[r²SCAN] ZrPdAs in Pmmn: g(E_F) = 0.37 per eV per atom
[r²SCAN] YPdP in P21/m: g(E_F) = 0.11 per eV per atom
[r²SCAN] Y2AgO4 in I4/mmm: g(E_F) = 0.074 per eV per atom
[r²SCAN] Ca2ScHfP4 in P2/m: g(E_F) = 0.29 per eV per atom
[r²SCAN] NdCu4Ag in F-43m: g(E_F) = 0.43 per eV per atom
[r²SCAN] MgRuB in Cmcm: g(E_F) = 0.31 per eV per atom
[r²SCAN] La4Zn3Si5 in P-6m2: g(E_F) = 0.50 per eV per atom
[r²SCAN] Cr2Rh5Ir in Amm2: g(E_F) = 0.97 per eV per atom
[r²SCAN] Ni3Pd4Cu2 in C2/m: g(E_F) = 0.76 per eV per atom
[r²SCAN] Ti3NbRu4 in Pmmm: g(E_F) = 0.32 per eV per atom
[r²SCAN] Sc3Co3Zn8 in Immm: g(E_F) = 0.50 per eV per atom
[r²SCAN] Sr2TiRuO6 in I4/m: g(E_F) = 0.20 per eV per atom
[r²SCAN] Hf2VZn in P4/mmm: g(E_F) = 0.36 per eV per atom
[r²SCAN] Ti3Ru2Rh in P4/mmm: g(E_F) = 0.52 per eV per atom
[r²SCAN+rVV10] BiAuSe in P3m1: g(E_F) = 0.28 per eV per atom
[r²SCAN+rVV10] MnTeS in P2/m: g(E_F) = 0.30 per eV per atom
[r²SCAN] CaY2Ag6 in P6/mmm: g(E_F) = 0.59 per eV per atom
[r²SCAN] Hf4CoC2 in Cmcm: g(E_F) = 0.35 per eV per atom
[r²SCAN] MgRh3O6 in P2/m: g(E_F) = 0.38 per eV per atom
[r²SCAN] SrY4Mg5 in P4/mmm: g(E_F) = 0.86 per eV per atom
[r²SCAN] NiPd4 in R-3m: g(E_F) = 0.79 per eV per atom
[r²SCAN] Pd6Zn5In in Cmmm: g(E_F) = 0.24 per eV per atom
[r²SCAN+U] GaCrSnO6 in P42nm: g(E_F) = 0.028 per eV per atom
[r²SCAN] SrMg6In4 in P-6m2: g(E_F) = 0.30 per eV per atom
[r²SCAN] Ta4Ir5In in Pmmm: g(E_F) = 0.67 per eV per atom
[r²SCAN] Au4Zn5 in I4/mmm: g(E_F) = 0.23 per eV per atom
[r²SCAN] Ca28Al11 in Imm2: g(E_F) = 0.20 per eV per atom
[r²SCAN] BaAg6Al4 in P-6m2: g(E_F) = 0.42 per eV per atom
[r²SCAN] Ba2AgZn3Ga4 in P-4m2: g(E_F) = 0.50 per eV per atom
[r²SCAN] Ir2CuAl8 in Immm: g(E_F) = 0.18 per eV per atom
[r²SCAN] Ca2Rh3PdSb4 in P-4m2: g(E_F) = 0.51 per eV per atom
[r²SCAN] SrNi2Al in P63/mmc: g(E_F) = 0.57 per eV per atom